Calculations on Au2Ag2Mn (space group C2/m, #12) with PBE yield a mean atomic volume of 17.2 Å³/atom.